According to PBEsol, ordered Ti₃RuZn₁.₅Cd₀.₅ (I4mm) has a cell volume (24 atoms) of 364.4 Å³.
According to HSE06, V₄Mn₂Ir₅Ru (I4/mmm) (remark: doubtful: it relaxed to a cell whose proportions differ from the given one's by over 8%) has a cell volume of 337.9 Å³ and a number of atoms in the cell of 24.
At the PET-OMAD-S (machine-learned potential) level, ZrSnO₄ (P4̄m2) shows a cell volume (Z = 1) of 68.07 Å³.
At the HSE06 level, Ta₃O₆N (Cm) shows a cell volume (60 atoms) of 822.0 Å³.
At the MACE-MPA-0 (machine-learned potential) level, rock-salt MgS shows a cell volume of 141.8 Å³, a number of formula units Z of 4 and a volume per atom of 17.73 Å³.
According to r2SCAN+rVV10, PbGe2SnTe5 (P3m1) has a cell volume of 272.6 Å³, a number of formula units Z of 1 and a volume per atom of 30.29 Å³.
At the PET-OMAD-S (machine-learned potential) level, MoIr₃ (Pm3̄m) shows a cell volume of 56.88 Å³ and a number of atoms in the cell of 4.
According to r2SCAN, Ra₃Ca₂Si₂N₆ (C2/c) has a cell volume of 944.8 Å³ and a number of atoms in the cell of 52.
According to MACE-MPA-0 (machine-learned potential), ordered InP₀.₇₅As₀.₂₅ (Cm) has a cell volume of 437.6 Å³ and a number of atoms in the cell of 16.
At the r2SCAN level, TiGeO₄ (I4₁/amd) shows a cell volume (24 atoms) of 251.0 Å³.
According to BEEF-vdW, La₂NiGe₃ (Pmm2) has a cell volume of 136.3 Å³ and a number of atoms in the cell of 6.
According to r2SCAN+rVV10, Cs₂(NO₃)(N₃) (R3m) has a cell volume (hexagonal axes, Z = 3) of 602.6 Å³ and a volume per atom of 22.32 Å³.
According to r2SCAN, Y₃Au₂Al₇ (R3̄m) has a cell volume (hexagonal axes, 36 atoms) of 692.2 Å³.
At the rVV10 level, TiSO (P2₁2₁2) shows a cell volume (Z = 4) of 173.2 Å³.
At the PBEsol level, SrAuBi (P6₃mc) shows a cell volume (6 atoms) of 170.7 Å³ and a volume per atom of 28.44 Å³.
According to r2SCAN, MgZn₄Se₅ (R3m) has a cell volume (hexagonal axes) of 702.3 Å³ and a number of formula units Z of 3.